Calculated properties

We ran r2SCAN+U+rVV10 on Ti2Ge2F15 [P3] and found that its total spin moment is 0.00 μB per formula unit.